formula; space group; method; result
Ag3SiSe4; Pmn21; r2SCAN+rVV10; "energy above hull (E_hull) 43 meV atom⁻¹; energy of cohesion 3.38 eV per atom; density of states at the Fermi level 0.58 per eV per atom; γ_band 10.88 mJ/(mol K²); ρ_calc 5.84 g/cm^3"
Fe5Sn; Cmmm; DFT-r2SCAN; "energy above hull (E_hull) 54 meV atom⁻¹; energy of cohesion 4.38 eV per atom; density of states at the Fermi level 0.68 per eV per atom; γ_band 9.54 mJ/(mol K²); ρ_calc 8.36 g/cm^3; formation energy per atom including spin-orbit coupling 0.054 eV per atom"